At the r2SCAN level, TmMnGe (Pnma) shows a largest sphere-integrated spin magnetic moment (4f moments omitted) of 3.80 μB and a ΔE (lowest non-altermagnetic order minus lowest altermagnetic order) of -11 meV per magnetic atom.